Formula, Space group, System, Method, Remark, CBM depth below vacuum [eV]
Sn2ZnO3, Pmn2_1, "free-standing 2D crystal, 2 layers thick", HSE12, -, 2.76
YP5, P21/m, "(10-1) surface, ending in P over YP2, from the bulk band edges", r2SCAN meta-GGA, -, 4.67
In2PAs(110) surface, Pca2_1, film thickness 10.3 Å, HSE06 hybrid DFT, -, 4.31
NiSnF6(10-14) surface, R-3, "terminated by a half layer of F over a half layer of F and NiSnF2, from the bulk band edges", HSE06 hybrid DFT, -, 5.14
Cs2HfCl4Br2(001) surface, C2/m, film thickness 12.2 Å, HSE06 hybrid DFT, -, 2.19
YF3(10-11) surface, P-3c1, "terminated by 2 F over F, from the bulk band edges", HSE06 hybrid DFT, -, 1.67
BeAg2SnS4, I-42m, "(100) surface, 13.1 Å film", mBEEF, -, 4.64
Mg2PdO4(010) surface, Cmmm, "terminated by PdO2 over O, from the bulk band edges", HSE06 hybrid DFT, -, 4.63
In7GaO12(001) surface, C2/c, "terminated by InO2 over InGaO2, from the bulk band edges", HSE06 hybrid DFT, -, 4.37
SnGeBi2Se5(010) surface, Cm, film thickness 5.8 Å, HISS+SOC, -, 3.93
K2NaTlF6, Fm-3m, "(100) surface, ending in half a plane of K2F2 over NaTlF4, from the bulk band edges", HSE06 hybrid DFT, -, 2.54
Tl4Ta2S11, P-1, "(010) surface, ending in S over Tl (out of TlS), S, S, S (out of TlS), Ta and S, from the bulk band edges", r²SCAN+rVV10, -, 3.49
InAlN2(010) surface, Pna2_1, "terminated by N over InAl, from the bulk band edges", HSE06 hybrid DFT, -, 3.60
HfTiO4(-111) surface, P-1, "terminated by O over O and O, from the bulk band edges", HSE06 hybrid DFT, -, 3.63
AgZnGaTe3(010) surface, Cm, film thickness 6.5 Å, HSE06 hybrid DFT, -, 3.80
BeGeSb2, I-42d, "(110) surface, 4.1 Å film", r²SCAN+D3(BJ), -, 4.47
KNa2BN2(110) surface, I4/mmm, "terminated by a half layer of Na over KBN2, from the bulk band edges", HSE06 hybrid DFT, -, -0.76
chalcopyrite MgSnP2(101) surface, -, "terminated by a half layer of P over Mg, P and Sn, from the bulk band edges", r2SCAN meta-GGA, -, 3.19
B2AsP(100) surface, P-4m2, "terminated by BP over BAs, from the bulk band edges", r2SCAN meta-GGA, -, 4.13
K2BeO2(010) surface, P2_1/c, film thickness 11.5 Å, HLE16, -, 1.52
TiS2I2, C2/m, "free-standing 2D crystal, 2 layers thick", DFT-LDA, -, 5.28
HgAsP(11-20) surface, R3m, film thickness 10.2 Å, HISS, -, 4.55
MgHg2S3(100) surface, Cmc2_1, "terminated by HgS over MgS, from the bulk band edges", HSE06 hybrid DFT, -, 4.71
MgNb2O4(011) surface, Pbcm, "terminated by a half layer of Nb over 2 O, from the bulk band edges", HSE06 hybrid DFT, -, 1.64
thortveitite-type Sc2Si2O7(110) surface, -, "terminated by 2 O over Sc, from the bulk band edges", HSE06 hybrid DFT, -, 2.30
Hg3S2Se(11-20) surface, P3m1, film thickness 8.4 Å, HSEsol+SOC, "doubtful: the cells may differ in a second way, such as a distortion that only some of them made, so their differences needn't come from the stated change", 4.62
Ba2P2TeO9(001) surface, P-1, "terminated by Te over O, from the bulk band edges", HSE06 hybrid DFT, -, 1.76
Sr2Cu2ZnO2S2(001) surface, I4/mmm, "terminated by a half layer of S over Sr, from the bulk band edges", r2SCAN meta-GGA, -, 2.93
Mg6Se5S(131) surface, C2/m, "terminated by Mg6Se5S over Mg6Se5S, from the bulk band edges", HSE06 hybrid DFT, -, 2.80
Cs2Sb2Al2O7(10-10) surface, P-3m1, film thickness 9.9 Å, TASK, -, 2.04
Al5C3N(21-30) surface, P6_3mc, "terminated by Al3CN over Al4C4, from the bulk band edges", r2SCAN meta-GGA, -, 3.17
Sr3NF3(210) surface, Pm-3m, "terminated by SrF2 over Sr2NF, from the bulk band edges", r2SCAN meta-GGA, -, 0.88